Simulation summary

Task: estimate the r2SCAN+rVV10 result for PtIr3Ge2 (P-6m2) (remark: doubtful: it includes the strain energy of another functional's geometry).
Answer: ΔEf 0.0 eV atom⁻¹